Hg₂SO₃F₂ in P2₁/m / r2SCAN+D4 / cell volume (Z = 2): 306.6 Å³
La₃BiO in Pm3̄m / r2SCAN+rVV10 / cell volume: 128.5 Å³ / number of formula units Z: 1
Mo₂SSeTe₂ in P3m1 / r2SCAN+rVV10 / unit-cell volume (6 atoms): 133.8 Å³ / volume per atom: 22.30 Å³
NiCrP in P6̄2m / PET-OMat-S (machine-learned potential) / volume of the unit cell: 105.2 Å³ / number of atoms in the cell: 9
Na₂I₃BrF₂ in I4mm / PBEsol / unit cell volume: 448.1 Å³ / number of atoms in the cell: 16
LaCuAuAg in R3m / PBEsol / volume of the unit cell (hexagonal axes, Z = 3): 251.3 Å³ / volume per atom: 20.94 Å³
MAX-phase Nb₂GaC / r2SCAN / cell volume V (Z = 2): 115.5 Å³
delafossite AgInO₂ in R3̄m / r2SCAN / conventional cell volume (hexagonal axes, 12 atoms): 177.0 Å³
MgCu2GeTeSe3 in Cm / r2SCAN / cell volume V: 383.7 Å³ / number of atoms in the cell: 16 / volume per atom: 23.98 Å³
orthorhombic TiNiSi in Pnma / PBEsol / conventional cell volume: 153.6 Å³ / number of formula units Z: 4 / volume per atom: 12.80 Å³
K₂MgPa₂Se₆ in C2/m / r2SCAN+rVV10 / cell volume (Z = 2): 682.9 Å³
AgAuAl₂Se₄ in I4̄ / optB88-vdW / volume of the unit cell: 409.2 Å³ / number of atoms in the cell: 16
VRuPd₂ in P4/mmm / PBEsol / cell volume (4 atoms): 54.74 Å³
La₃ZnAg₂ in P3̄m1 / r2SCAN / cell volume (Z = 1): 164.5 Å³
La₁₅Mo₈SbO₄₈ in Cm / HSEsol / unit cell volume: 2239 Å³ / number of atoms in the cell: 144
MnFe₃Si₄ in Im3̄m / r2SCAN / volume of the conventional unit cell (Z = 2): 163.4 Å³